We ran HSE06 on monoclinic CuTlCsCl6 [C2] and found that its magnitude of the largest Cu magnetic moment within atomic spheres is 0.66 μ_B.
When orthorhombic Co2NiO4 [Imma] is calculated with HSE06, the magnitude of the largest Ni magnetic moment within atomic spheres is 1.65 μ_B.
When monoclinic VCl2F [C2/m] is calculated with HSE06, the magnitude of the largest V magnetic moment within atomic spheres is 1.51 μ_B.
When rhombohedral Ni3Li3IO8 [R-3m] is calculated with HSE06, the magnitude of the largest Ni magnetic moment within atomic spheres is 1.70 μ_B and the magnitude of the largest O magnetic moment within atomic spheres is 0.14 μ_B.
We ran HSE06 on triclinic PaCr2BeO6 [P1] and found that its magnitude of the largest Cr magnetic moment within atomic spheres is 3.03 μ_B.
We ran HSE06 on monoclinic Cu2PbTl3F9 [C2/m] and found that its magnitude of the largest Cu magnetic moment within atomic spheres is 0.82 μ_B.
When tetragonal IrCrBiO6 [P42nm] is calculated with HSE06, the magnitude of the largest Cr magnetic moment within atomic spheres is 2.42 μ_B and the magnitude of the largest Ir magnetic moment within atomic spheres is 0.48 μ_B.
We ran HSE06 on triclinic K2CuCr2O8·2H2O [P-1] and found that its magnitude of the largest Cu magnetic moment within atomic spheres is 0.78 μ_B.